{"compound": "intermetallic RuPd3Al4", "space_group": "Im-3m, no. 229", "method": "a learned potential, quasi-harmonic to first order, on a structure that the potential relaxed and DFT didn't", "direction-averaged linear CTE at 300 K (MLIP) [ppm/K]": 11.3, "average linear CTE (300–1000 K, MLIP) [ppm/K]": 12.0, "Grüneisen parameter γ at 300 K (MLIP)": 2.24, "MLIP-predicted isochoric thermal pressure coefficient at 300 K [MPa/K]": 6.14, "lattice thermal expansion coefficient (1/a)(da/dT) at 300 K with an ML potential [ppm/K]": 11.3, "αb (300 K, MLIP) [ppm/K]": 11.3}
{"compound": "intermetallic BaCo2Ga3Al6", "space_group": "P6/mmm, no. 191", "method": "DFT (r2SCAN)", "ρ [g cm⁻³]": 4.90, "energy of cohesion [eV/atom]": 3.84, "electronic DOS g(EF) [per eV per atom]": 0.14}
{"compound": "tetragonal hafnium dioxide (100)", "system": "9.0 Å film", "method": "revPBE", "surface ionisation energy [eV]": 4.88}
{"compound": "LaPS4", "space_group": "I41/acd, no. 142", "method": "DFT (r2SCAN)", "ε_inf": 5.24}